ScMgAu3 (I4mm) by DFT (r2SCAN) => density 12.05 g/cm³, energy above competing phases 81 meV/atom, cohesive energy 3.89 eV/atom, states at Fermi level 0.39 per eV per atom
NaNCO (R3m), +2.4% biaxial strain in the (0001) plane, other dimensions held by DFT (PBEsol) => energy relative to the unstrained cell 1.774 meV/atom, mean in-plane stress, positive in tension 1.019 GPa
Ba2PbWO6 (I4/m) by hybrid DFT (HSE06) => magnetic moment 0.0 μB per atom
NiFe4Ti3O12 (P1) by r2SCAN+U => formation energy -2.3 eV per atom
GdLuCu2Ge2 (Pmn21) by DFT (r2SCAN) => formation energy -0.7 eV per atom
Tl2FeGaS4 (C2) by hybrid DFT (HSE06) => computed least direct gap 1.74 eV
AcAl2H (P3m1) by DFT (r2SCAN) => density 5.63 g/cm³, energy above competing phases 22 meV/atom, cohesive energy 3.74 eV/atom
ZrNb2C (P63/mmc) by PET-OMat-S (machine-learned potential) (remark: without LO-TO splitting) => highest zone-center phonon 587 cm⁻¹